First-principles data

r2SCAN+rVV10 run on Cu2HgSiTe4(001) covered by CaMg2N2(0001) finished: work per unit area to separate the interface into two free surfaces = 0.81 J m⁻², shortest interatomic distance across the interface = 1.94 Å, interfacial dipole = -1.16 eV
r2SCAN run on La2Pd3SnGe4 (P-4m2) finished: Bader volume averaged over La sites = 22.3 Å³, Bader volume averaged over Pd sites = 20.7 Å³, Bader volume averaged over Sn sites = 22.5 Å³, Bader volume averaged over Ge sites = 18.9 Å³